Calculated properties

1. FeTaO4 (Pna21): r²SCAN+U convex hull distance ΔE_hull 16 meV per atom, crystallographic density D_x 7.60 g/cc, formation energy E_f calculated with spin–orbit coupling (SOC) -2.573 eV/atom
2. La6 N5 O1 (C2/m, monoclinic): r2SCAN (remark: metallic, and in good metals electrons carry most of the heat) ratio of bulk modulus to shear modulus 1.87, longitudinal wave velocity 5.70 km s⁻¹, shear sound velocity 3.18 km s⁻¹, average elastic wave velocity v_m 3.55 km s⁻¹, θ_D 400 K, amorphous limit of the lattice thermal conductivity 0.97 W/(m K)
3. C3H12GaN (R3m, rhombohedral): HSE06+D3 average electron effective mass 2.67 m_e
4. Ba3 Bi2 In2 S10 Sr1 (Cm, monoclinic): PET-OMat-S+D3(BJ) (machine-learned potential) formation energy from the elements -1.39 eV/atom
5. Cl2 Cu3 O4 Sr2 (001) (I4/mmm, tetragonal), terminated by a half layer of Cl over Sr: r2SCAN site-projected magnetic moment of the outermost Cu atoms 0.57 Bohr magnetons
6. inverse spinel magnesium indium oxide (210) (P4122, tetragonal), terminated by a half layer of Mg2O4 over MgIn3O4, from the bulk band edges: r2SCAN conduction band minimum below the vacuum level 4.57 eV
7. As1 Ba2 Ga1 Te5 (Pnma, orthorhombic): r²SCAN+rVV10 shifted to the HSE06 gap real part of the refractive index for E ∥ a at 589 nm 3.32, refractive index n_b at 589 nm 3.85, refractive index n_c at 589 nm 3.92
8. K1 Ni1 O9 P3 (R3, rhombohedral): r²SCAN+U J_s 0.11 T
9. Ge1 In2 La3 (P-3m1, trigonal): r2SCAN magnitude of the Ge quadrupole coupling constant 39.3 MHz, highest zero-field quadrupole resonance frequency of the Ge nuclei 6.55 MHz
10. Al1 Cl1 S1 (R3m, rhombohedral): HSE06+BSE binding energy of the lowest Q = 0 exciton 0.557 eV, lowest bright exciton energy 4.577 eV, energy at which optical absorption first reaches 10 per micrometre 4.475 eV, reflectance (589 nm) 12.67 %, refractive index at 589 nm 2.105
11. Ag2 Al1 Ba1 Zn1 (Imm2, orthorhombic): r2SCAN nearest-neighbour bond length d(Ag–Zn) 2.62 angstrom, nearest-neighbour bond length d(Zn–Al) 2.69 angstrom, nearest-neighbour bond length d(Ag–Al) 2.72 angstrom, nearest-neighbour bond length d(Ba–Ag) 3.49 angstrom
12. Cd1 S1 Se4 Zn4 (Imm2, orthorhombic), temperature: 300 K: r2SCAN cubic anharmonic force as a percentage of the harmonic force at classical thermal displacements 22, percentage share of four-phonon interactions in the scattering of heat-conducting phonons 16, percent of lattice heat conduction due to interband phonon tunneling 2